First-principles data

At the r2SCAN+rVV10 with HSE06 band edges level, the AlInP2 (100) [P-4m2] [zincblende (110)]/SrSe (100) [Fm-3m] heterojunction shows a valence offset (film less substrate) of 0.43 eV and a conduction offset (film less substrate) of -0.33 eV. At the r2SCAN+rVV10 with HSE06 band edges level, the MgI2 (01-11) [P-3m1]/IrP3 (100) [Im-3] heterojunction shows a valence offset (film less substrate) of -2.10 eV and a conduction offset (film less substrate) of 1.34 eV. At the r2SCAN+rVV10 with HSE06 band edges level, the AlSb (110) [F-43m]/AgAlTe2 (110) [I-42d] heterojunction (remark: not checked against measurements) shows a valence offset (film less substrate) of 0.49 eV and a conduction offset (film less substrate) of 0.08 eV. At the HSE06 level, the ZnSnAs2 (100) [I-42d]/AlAs (100) [F-43m] heterojunction, lattice match 2 (remark: not checked against measurements) shows a valence offset (film less substrate) of 0.65 eV and a conduction offset (film less substrate) of -0.67 eV. At the r2SCAN+rVV10 with HSE06 band edges level, the CaF2 (110) [Fm-3m]/AlGaN2 (100) [Pmc2_1] [wurtzite (11-20)] heterojunction shows a valence offset (film less substrate) of -4.33 eV and a conduction offset (film less substrate) of 0.769 eV. According to r2SCAN+rVV10 with dielectric-dependent hybrid r2SCAN band edges, the ZnS (110) [F-43m]/Ga2AsP (100) [P-4m2] [zincblende (110)] heterojunction, lattice match 3 (remark: this method missed its lab check) has a valence offset (film less substrate) of -1.69 eV and a conduction offset (film less substrate) of 0.43 eV. At the r2SCAN+rVV10 with HSE06 band edges level, the CaMg2As2 (0001) [P-3m1]/Cu2SiS3 (010) [Cc] heterojunction shows a valence offset (film less substrate) of 0.47 eV and a conduction offset (film less substrate) of -0.19 eV. According to r2SCAN+rVV10 with HSE06 band edges, Fm-3m YN(100) on I-42d AgAlSe2(110) has a valence offset (film less substrate) of 0.266 eV and a conduction offset (film less substrate) of -0.981 eV. According to r2SCAN+rVV10 with HSE06 band edges, P3221 SiO2(10-10) on I-42d AgInSe2(101) has a valence offset (film less substrate) of -3.46 eV and a conduction offset (film less substrate) of 3.52 eV. According to HSE06, the AgAlS2 (101) [I-42d]/ZnGeP2 (101) [I-42d] heterojunction, lattice match 3 (remark: this method missed its lab check) has a valence offset (film less substrate) of -0.62 eV and a conduction offset (film less substrate) of 0.70 eV. At the r2SCAN+rVV10 with HSE06 band edges level, the YInO3 (10-10) [P6_3cm]/TiO2 (110) [P4_2/mnm] heterojunction shows a valence offset (film less substrate) of -0.0727 eV and a conduction offset (film less substrate) of 0.127 eV. At the r2SCAN+rVV10 with HSE06 band edges level, the Na2Se (110) [Fm-3m]/Mg2Sn (110) [Fm-3m] heterojunction, lattice match 3 shows a valence offset (film less substrate) of -3.19 eV and a conduction offset (film less substrate) of -0.288 eV. According to r2SCAN+rVV10 with HSE06 band edges, the YTaO4 (001) [P2/c]/GaAs (110) [F-43m] heterojunction has a valence offset (film less substrate) of -3.99 eV and a conduction offset (film less substrate) of 0.334 eV. At the r2SCAN+rVV10 with HSE06 band edges level, the ScAl3N4 (010) [Cm] [wurtzite (11-20)]/WSe2 (0001) [P6_3/mmc] heterojunction shows a valence offset (film less substrate) of -1.01 eV and a conduction offset (film less substrate) of 2.61 eV. According to r2SCAN+rVV10 with HSE06 band edges, I-42d ZnSnAs2(100) on C2/m Ga2O3(100), fit 2 has a valence offset (film less substrate) of 3.35 eV and a conduction offset (film less substrate) of -0.179 eV. According to r2SCAN+rVV10 with HSE06 band edges, the Cu2ZnGeS4 (110) [I-42m]/As2Te3 (001) [C2/m] heterojunction has a valence offset (film less substrate) of -0.73 eV and a conduction offset (film less substrate) of 0.27 eV.